Computed values

Q: What does PET-OMat-S (machine-learned potential) give for Fe<sub>3</sub>Ta<sub>2</sub>Zr (P4/mmm)?
A: The volume of the unit cell (6 atoms) is 89.42 Å³ and the volume per atom is 14.90 Å³.

Q: What does DFT (r2SCAN) give for GeScSbSe2Te2 (I-4m2)?
A: The cell volume is 392.8 Å³, the number of formula units Z is 2 and the volume per atom is 28.05 Å³.

Q: What does hybrid DFT (HSE06) give for Zn<sub>6</sub>MgS<sub>7</sub> (R3m)?
A: The volume of the conventional unit cell (hexagonal axes, Z = 3) is 847.9 Å³ and the volume per atom is 20.19 Å³.

Q: What does optB88-vdW give for inverse Heusler GaNiFe<sub>2</sub>?
A: The unit-cell volume is 189.0 Å³ and the number of atoms in the cell is 16.

Q: What does HSEsol give for ZrS3 (P21/m)?
A: The cell volume V is 166.4 Å³ and the number of formula units Z is 2.

Q: What does DFT-PBE give for BiNa<sub>6</sub>SbO<sub>8</sub> (P2)?
A: The unit-cell volume is 215.1 Å³ and the number of atoms in the cell is 16.

Task: estimate the hybrid DFT (HSE06) result for MoYC<sub>2</sub> (P6<sub>3</sub>/mmc).
Answer: unit cell volume 98.22 Å³ and number of atoms in the cell 8

Q: What does SCAN+rVV10 give for TaZrSTe<sub>3</sub> (P3m1)?
A: The unit cell volume (6 atoms) is 158.9 Å³ and the volume per atom is 26.48 Å³.

Task: estimate the PET-OMat-S (machine-learned potential) result for ZrScTi2Ni8Al4 (I4/mmm).
Answer: unit cell volume 429.2 Å³ and number of formula units Z 2

Q: What does DFT (r2SCAN) give for Cd<sub>2</sub>PbSTe<sub>2</sub> (P3m1)?
A: The unit-cell volume is 213.1 Å³ and the number of atoms in the cell is 6.

Task: estimate the DFT (r2SCAN) result for PbBiO2Cl (Cmcm).
Answer: cell volume V (20 atoms) 394.8 Å³

Task: estimate the MACE-MPA-0 (machine-learned potential) result for Fe<sub>2</sub>Ni<sub>3</sub>Co (P3m1).
Answer: unit-cell volume (Z = 1) 68.29 Å³